According to r2SCAN+U, the (011) face of jimboite (Mn3(BO3)2) has a surface ionization energy of 5.20 eV.